First-principles data

r2SCAN+rVV10 predicts that C5N5S3Cl (P21/c) has a mean atoms-in-molecules (AIM) charge on C of 0.79 e, a mean atoms-in-molecules (AIM) charge on N of -1.04 e, a mean atoms-in-molecules (AIM) charge on S of 0.47 e and a mean atoms-in-molecules (AIM) charge on Cl of -0.16 e.

r2SCAN+rVV10 gives NaSmCl$_{4}$ (P-1, #2) a mean atoms-in-molecules (AIM) charge on Na of 0.90 e, a mean atoms-in-molecules (AIM) charge on Sm of 2.14 e and a mean atoms-in-molecules (AIM) charge on Cl of -0.76 e.

r²SCAN predicts that NiSi$_{3}$P$_{4}$ (I-42m, #121) has a mean atoms-in-molecules (AIM) charge on Ni of 0.03 e, a mean atoms-in-molecules (AIM) charge on Si of 1.99 e and a mean atoms-in-molecules (AIM) charge on P of -1.50 e.

r2SCAN+U predicts that Cr2NbV3(PO4)6 (P1) has a mean atoms-in-molecules (AIM) charge on Cr of 1.59 e, a mean atoms-in-molecules (AIM) charge on Nb of 2.97 e, a mean atoms-in-molecules (AIM) charge on V of 2.08 e, a mean atoms-in-molecules (AIM) charge on P of 3.90 e and a mean atoms-in-molecules (AIM) charge on O of -1.49 e.